First-principles data

PBEsol+DMFT run on Pt₂PdNi₃ [No. 156] finished: coefficient of the T-linear term in the electronic heat capacity = 78.30 mJ/(mol K²)
PBEsol+DMFT run on ZrTi₂O [No. 65] finished: coefficient of the T-linear term in the electronic heat capacity = 7.452 mJ/(mol K²)
PBEsol+DMFT run on VNiPd₆ [No. 123] finished: coefficient of the T-linear term in the electronic heat capacity = 28.544 mJ/(mol K²)
PBEsol+DMFT run on IrRh₂Ga₃ [No. 123] finished: coefficient of the T-linear term in the electronic heat capacity = 5.226 mJ/(mol K²)
PBEsol+DMFT run on CsCl-type RuAl finished: coefficient of the T-linear term in the electronic heat capacity = 4.602 mJ/(mol K²)
PBEsol+DMFT run on CdRhPdZn [No. 216] finished: coefficient of the T-linear term in the electronic heat capacity = 1.740 mJ/(mol K²)
PBEsol+DMFT run on VCoGe [No. 62] finished: coefficient of the T-linear term in the electronic heat capacity = 4.047 mJ/(mol K²)
PBEsol+DMFT run on L12 TiAl₃ [No. 221], ε_biax = +0.5% in the (001) plane finished: coefficient of the T-linear term in the electronic heat capacity = 5.932 mJ/(mol K²)